DFT results

At the SevenNet-l3i5 (machine-learned potential) level, bixbyite Al₂O₃ shows a volume of the conventional unit cell of 723.7 Å³ and a number of atoms in the cell of 80.